Compound; Space group; Method; Remark; Result
Zr3AuZn2; P4mm; DFT-PBEsol; -; cell volume (6 atoms) 111.2 Å³
SnPd2Mg; Cmcm; DFT (r2SCAN); -; cell volume (16 atoms) 282.6 Å³
CoNi3Cu2In2; Fmmm; r²SCAN+rVV10; -; "cell volume 414.0 Å³; number of atoms in the cell 32"
AuTa4SiC2; P-6m2; MACE-MPA-0 (machine-learned potential); -; "cell volume 114.2 Å³; number of atoms in the cell 8; volume per atom 14.27 Å³"
GaAlSb2O8; P2; DFT-PBEsol; -; "cell volume 124.3 Å³; number of formula units Z 1"
zinc titanium nitride (ZnTiN2); Pmc21; DFT (r2SCAN); -; "cell volume 190.7 Å³; number of formula units Z 4"
HfSnS4; C2/m; PBE+D3(BJ); -; "cell volume 533.9 Å³; number of formula units Z 4"
BaSmCl5; C2/c; r²SCAN+rVV10; -; "cell volume (28 atoms) 725.2 Å³; volume per atom 25.90 Å³"
sulfur (S); C2; vdW-DF-cx; doubtful: it relaxed to a cell whose proportions differ from the given one's by over 8%; cell volume (6 atoms) 127.2 Å³
LaSi3; Pm-3m; DFT (LDA); -; cell volume (Z = 1) 75.36 Å³
AgFe4F14; Pnnm; r²SCAN+U; -; "cell volume 468.9 Å³; number of atoms in the cell 38"
Al4CaBaSe4Te4; C222; hybrid DFT (HSE06); -; "cell volume 864.2 Å³; number of formula units Z 2; volume per atom 30.86 Å³"
platinum monoboride (PtB); P-3m1; PET-OMat-S (machine-learned potential); -; cell volume (4 atoms) 47.44 Å³
α′-Ag3In; Pm-3m; optPBE-vdW; -; cell volume (Z = 1) 77.16 Å³
MgCuO2; Pmn21; SevenNet-0 (machine-learned potential); -; cell volume (Z = 2) 96.05 Å³
Y3AsS2; P-3m1; DFT (r2SCAN); -; "cell volume 133.8 Å³; number of atoms in the cell 6; volume per atom 22.30 Å³"
PbTi3B; Pm-3m; DFT-PBEsol; -; cell volume (Z = 1) 79.69 Å³
BaMgSe2O8; R-3; DFT-PBEsol; -; "cell volume (hexagonal axes) 491.0 Å³; number of formula units Z 3"
Mn4BeMgSe6; P3m1; SevenNet-0 (machine-learned potential); -; "cell volume 297.7 Å³; number of atoms in the cell 12; volume per atom 24.80 Å³"
TiMo6; Fmmm; DFT (r2SCAN); -; "cell volume 438.9 Å³; number of atoms in the cell 28"
SnSr3I2; C2/m; r²SCAN+rVV10; -; "cell volume 966.7 Å³; number of atoms in the cell 24"
RaSrTa2O7; Immm; DFT (r2SCAN); -; "cell volume 652.1 Å³; number of formula units Z 4"
Cu2AgCa2; C2/c; PET-MAD-S 1.6 (machine-learned potential); -; "cell volume 418.7 Å³; number of formula units Z 4; volume per atom 20.93 Å³"
MnFePtAl; F-43m; DFT (LDA); -; "cell volume 197.7 Å³; number of atoms in the cell 16"